monoclinic GaZn11Zr (space group C2/m, No. 12) by r2SCAN meta-GGA -> Drude plasma frequency 4.97 eV, rms electron group velocity at EF 7.54 ×10⁵ m/s, ρλ 17.0 ×10⁻¹⁶ Ω m², lowest free-carrier plasma energy 4.70 eV, max. plasma freq. 5.42 eV, best-axis ρλ 14.3 ×10⁻¹⁶ Ω m²
Ni4Pd2Pt (space group Cmmm) by r2SCAN meta-GGA -> Drude plasma frequency 5.91 eV, rms electron group velocity at EF 4.55 ×10⁵ m/s, ρλ 7.94 ×10⁻¹⁶ Ω m², lowest free-carrier plasma energy 4.78 eV, max. plasma freq. 6.44 eV, best-axis ρλ 6.42 ×10⁻¹⁶ Ω m²
cubic ZnAuNiTi (space group F-43m, No. 216) by r2SCAN meta-GGA -> Drude plasma frequency 4.80 eV, rms electron group velocity at EF 4.10 ×10⁵ m/s, ρλ 9.27 ×10⁻¹⁶ Ω m²
monoclinic AlNiZr2 (space group P2_1/m, No. 11) by r2SCAN meta-GGA -> Drude plasma frequency 3.03 eV, rms electron group velocity at EF 2.95 ×10⁵ m/s, ρλ 17.2 ×10⁻¹⁶ Ω m², lowest free-carrier plasma energy 2.17 eV, max. plasma freq. 3.53 eV, best-axis ρλ 12.6 ×10⁻¹⁶ Ω m²